Simulation summary

| compound | space group | method | result |
|---|---|---|---|
| GdThAs2 | R-3m | r2SCAN | conventional cell volume (hexagonal axes) 316.1 Å³; number of atoms in the cell 12 |
| Heusler Co2FeGe | Fm-3m | PBE | unit cell volume (16 atoms) 188.8 Å³ |
| Cu3Mo | P-6m2 | PBE | unit cell volume (4 atoms) 52.49 Å³; volume per atom 13.12 Å³ |
| SnRb2OSe2 | C2/m | r2SCAN+rVV10 | unit cell volume (24 atoms) 762.7 Å³ |